Simulation summary

With r2SCAN meta-GGA, we obtain for Pt₃Si₂ (platinum silicide) [P-3m1, No. 164] a conventional cell volume (Z = 1) of 80.11 Å³ and a volume per atom of 16.02 Å³.
With optB88-vdW, we obtain for Lu₃TlC (lutetium thallium carbide) [Pm-3m, No. 221] a conventional cell volume of 107.7 Å³ and a number of atoms in the cell of 5.
With DFT-LDA, we obtain for TaS₂ (tantalum sulfide) [R-3m, No. 166] a conventional cell volume (hexagonal axes) of 166.3 Å³ and a number of formula units Z of 3.
With PET-MAD-S 1.6 (machine-learned potential), we obtain for Sn₃Si₇ (tin silicide) [R3m, No. 160] a conventional cell volume (hexagonal axes) of 728.6 Å³ and a number of formula units Z of 3.
Calculations on ordered GaAs₀.₂₅Sb₀.₇₅ [I-42m, No. 121] with DFT (PBEsol) yield a conventional cell volume of 431.5 Å³, a number of atoms in the cell of 16 and a volume per atom of 26.97 Å³.
Calculations on RuSe₂ (ruthenium selenide) [Pa-3, No. 205] with r2SCAN-L yield a conventional cell volume of 216.8 Å³ and a number of formula units Z of 4.
Calculations on ordered In₀.₅Ga₀.₅S [R3m, No. 160] with r2SCAN meta-GGA yield a conventional cell volume (hexagonal axes, 12 atoms) of 299.3 Å³.
With r2SCAN meta-GGA, we obtain for K7Au3O2 [I4/mmm] a conventional cell volume of 730.6 Å³ and a number of atoms in the cell of 24.
Calculations on CuHgSeBr [Pmma, No. 51] with r2SCAN+D4 yield a conventional cell volume (Z = 4) of 410.2 Å³.
With DFT-LDA, we obtain for NaMgAs (sodium magnesium arsenide) [P4/nmm, No. 129] a conventional cell volume (Z = 2) of 131.2 Å³.
Calculations on RbLiPdF₆ (rubidium lithium palladium fluoride) [P312, No. 149] with WC yield a conventional cell volume (9 atoms) of 147.0 Å³.
With r2SCAN+U, we obtain for Mn₂Sn₃O₈ (manganese tin oxide) [P6₃mc, No. 186] a conventional cell volume (Z = 2) of 333.1 Å³.
With HSE06 hybrid DFT, we obtain for HgIn₄P₄Se [R3m, No. 160] a conventional cell volume (hexagonal axes, Z = 3) of 790.0 Å³.
Calculations on ordered Ge₀.₄Si₀.₆ [Cm, No. 8] with HSE12s yield a conventional cell volume of 421.6 Å³ and a number of atoms in the cell of 20.
With r2SCAN meta-GGA, we obtain for CuHg₂GaTe₄ (copper mercury gallium telluride) [I-4, No. 82] a conventional cell volume (Z = 2) of 497.3 Å³.
Calculations on the Ra-Mg-In compound Ra₂Mg₁₆In [R3m, No. 160] with r2SCAN meta-GGA yield a conventional cell volume (hexagonal axes) of 1542 Å³, a number of formula units Z of 3 and a volume per atom of 27.05 Å³.